Simulation summary

With HSE06+BSE, we obtain for C5FeO5 [C2/c] (P = 2 GPa) an excitation energy of the lowest-lying bright excitonic state of 2.609 eV.
Calculations on C4Cl3CoO4Pb [R3] with HSE06+BSE yield an excitation energy of the lowest-lying bright excitonic state of 2.448 eV.
Calculations on Sr2PdPtO6 [P312] with HSE06+BSE yield an excitation energy of the lowest-lying bright excitonic state of 2.305 eV.